{"formula": "P-3m1 ZrS2(0001) on I-42m Zr3GeO8(101)", "xc": "r2SCAN+rVV10 with HSE06 band edges", "valence band offset E_v(ZrS2) − E_v(Zr3GeO8) [eV]": 0.95, "conduction band offset E_c(ZrS2) − E_c(Zr3GeO8) [eV]": -3.09}
{"formula": "RbAcSeS", "sg": "R3m", "xc": "r2SCAN+rVV10", "valence-band separation E_v1 − E_v2 [eV]": 0.00}
{"formula": "Th6TcIn2", "sg": "P-62m", "xc": "r²SCAN", "Tc-site V_zz [×10²¹ V/m²]": 8.12, "(V_xx − V_yy)/V_zz at the Tc site": 0.00, "abs(C_Q) for Tc [MHz]": 25.3, "highest-frequency Tc NQR line [MHz]": 4.22, "In-site V_zz [×10²¹ V/m²]": 13.1, "(V_xx − V_yy)/V_zz at the In site": 0.00}
{"formula": "Ti3C2Sn MAX phase", "sg": "P63/mmc", "xc": "HISS", "average volume per atom [Å3/atom]": 12.9}
{"formula": "CaLa2Pt", "sg": "R3m", "xc": "r²SCAN", "L* (CIELAB colour)": 79, "a* value": -1, "CIELAB b* (+ yellow, − blue)": 7, "C*": 7}
{"formula": "ordered SrSe0.5Te0.5", "sg": "R-3m", "xc": "r²SCAN", "average volume per atom [Å3/atom]": 34.2}
{"formula": "ScMg2Zr4", "sg": "Cmmm", "xc": "r²SCAN", "Bader volume averaged over Sc sites [Å^3]": 15.9, "Bader volume averaged over Mg sites [Å^3]": 19.8, "Bader volume averaged over Zr sites [Å^3]": 27.8}
{"formula": "P63/mcm Sc5Ge3(10-10) on R-3 CaSnO3(01-12)", "xc": "r2SCAN+rVV10", "minimum distance across the interface d_min [Å]": 1.96, "interface dipole barrier [eV]": 0.50}
{"formula": "C12H14O4Zn", "sg": "Cc", "xc": "HSE06", "calculated band gap of the monolayer [eV]": 6.29}
{"formula": "2H-WS2", "sg": "P63/mmc", "xc": "r2SCAN+rVV10", "interlayer sliding barrier [meV Å⁻²]": 2.65, "interlayer slip barrier (harder-to-shear interface if there are two) [meV Å⁻²]": 2.65}
{"formula": "RhAgIn2", "sg": "P4/mmm", "xc": "r²SCAN", "unscreened Drude plasma frequency ħω_p [eV]": 5.77, "unscreened plasma energy (minimum over polarisation directions) [eV]": 5.35, "lowest plasmon energy ħω_pl [eV]": 11.68, "plasmonic figure of merit −ε′/ε″ at 633 nm": 0.32, "solar absorptivity of the opaque material [%]": 37, "T_vis of a 10 nm film [%]": 30}
{"formula": "Y4Zr3O12", "sg": "P-1", "case": "Y monovacancy, 2i site at (0.3, 0.13, 0.61), under the growth conditions most favorable for the defect", "xc": "r2SCAN with HSE06 band edges", "remark": "further charges may be stable", "ΔE_f(q = -3) with the Fermi energy at the VBM [eV]": 10.65}